- V2AlC(0001) on top of PtO2(100): r2SCAN+rVV10 (remark: this method failed a lab check: work of separation) work of separation 5.90 J/m2
- Si(100) on top of monoclinic Ga2O3(100): r2SCAN+rVV10 work of separation 1.13 J/m2, minimum distance across the interface d_min 1.69 Å, interfacial dipole 0.40 eV